DFT results

- tetragonal Zn3MgO4 (P-4m2, #115): GGA-PBEsol conventional cell volume (8 atoms) 94.77 Å³, volume per atom 11.85 Å³
- orthorhombic Nb2TiC (Pmn21, #31): PET-MAD-S 1.6 (machine-learned potential) conventional cell volume (8 atoms) 118.3 Å³, volume per atom 14.78 Å³
- ZrTiZn2Cu2In2 (P-4m2): GGA-PBEsol conventional cell volume 128.4 Å³, number of atoms in the cell 8
- cubic TiWTa2 (Fm-3m, #225): LDA+SOC conventional cell volume (Z = 4) 260.5 Å³, volume per atom 16.28 Å³
- Rh2In3 (P-3m1): r²SCAN conventional cell volume (Z = 1) 95.90 Å³, volume per atom 19.18 Å³
- cubic Ca3SrO4 (Pm-3m, #221): r2SCAN0 conventional cell volume (8 atoms) 116.5 Å³
- cubic Ga2Zn6Ni5 (I-43m, #217): r²SCAN conventional cell volume 640.6 Å³, number of atoms in the cell 52
- monoclinic HoLiO2 (P21/c, #14): r²SCAN conventional cell volume (16 atoms) 203.2 Å³
- orthorhombic Hg2TlKS4 (I222, #23): r2SCAN+rVV10 conventional cell volume 434.2 Å³, number of formula units Z 2
- LaYF6 (P42/m): r²SCAN conventional cell volume 233.0 Å³, number of atoms in the cell 16, volume per atom 14.56 Å³
- BaMgC2N4 (P2/m): PET-OMAD-S (machine-learned potential) conventional cell volume 117.4 Å³, number of formula units Z 1, volume per atom 14.68 Å³
- orthorhombic YSO (Cmce, #64): GGA-PBEsol conventional cell volume 386.8 Å³, number of atoms in the cell 24
- tetragonal copper(II) oxide (I41/acd, #142): r2SCAN+U+rVV10 conventional cell volume (32 atoms) 307.2 Å³
- cubic KSbN2 (Fd-3m, #227): r²SCAN (remark: doubtful: two programs disagree under PBEsol) conventional cell volume (Z = 8) 689.7 Å³
- cubic thallium vanadium sulfide (I-43m, #217): HSE06 conventional cell volume (Z = 2) 445.4 Å³
- HfSn2PtS8 (P2/m): r2SCAN+D3(BJ) conventional cell volume (12 atoms) 265.2 Å³
- rhombohedral NaSbSe2 (R-3m, #166): r2SCAN+rVV10 conventional cell volume (hexagonal axes) 304.4 Å³, number of formula units Z 3
- cuprite copper(I) oxide: r²SCAN conventional cell volume 76.56 Å³, number of formula units Z 2
- trigonal Cu2GdRbP2 (P-3m1, #164): r²SCAN conventional cell volume (6 atoms) 127.1 Å³
- triclinic AlInLi2SSe3 (P1, #1): PET-OMAD-S (machine-learned potential) conventional cell volume (8 atoms) 187.3 Å³, volume per atom 23.41 Å³
- monoclinic NbAlLu4O10 (Cc, #9): MACE-MPA-0 (machine-learned potential) conventional cell volume 911.4 Å³, number of atoms in the cell 64
- Y3Si2 (P4/mbm): LDA conventional cell volume (Z = 2) 223.3 Å³
- tetragonal In2AgCuSe4 (I-4, #82): PET-OMAD-S (machine-learned potential) conventional cell volume (16 atoms) 410.4 Å³
- monoclinic LuHOSe (P21/m, #11): GGA-PBEsol conventional cell volume 123.8 Å³, number of formula units Z 2
- monoclinic MnCdTe2 (Cm, #8): r²SCAN conventional cell volume (Z = 2) 267.4 Å³, volume per atom 33.43 Å³
- tetragonal Ag3GeTe4 (I-42m, #121): r2SCAN+rVV10 conventional cell volume (Z = 2) 488.5 Å³
- tetragonal RhIrScSi2 (I-4m2, #119): GGA-PBEsol conventional cell volume 153.2 Å³, number of atoms in the cell 10
- Ca3ZnO4 (Amm2): MACE-MPA-0 (machine-learned potential) conventional cell volume 276.3 Å³, number of atoms in the cell 16
- rhombohedral ZnMg3SeTe3 (R3m, #160): GGA-PBEsol conventional cell volume (hexagonal axes, 24 atoms) 721.8 Å³, volume per atom 30.07 Å³
- LiBa2OsO6 (Fm-3m): r²SCAN conventional cell volume (40 atoms) 532.0 Å³
- monoclinic Al2Cu2SeS3 (Pm, #6): HSE06+D3 conventional cell volume 149.3 Å³, number of formula units Z 1, volume per atom 18.66 Å³
- HfNb6C2N5 (Imm2): r2SCAN+D3(BJ) conventional cell volume (Z = 2) 306.3 Å³